Nb2Ti (Cmcm, no. 63), dilute Co impurity; DFT-PBEsol; heat of solution of Co: -0.65 eV; heat of solution of Co at saturation: 0.24 eV; change of volume by one atom of Co: -8.0 Å³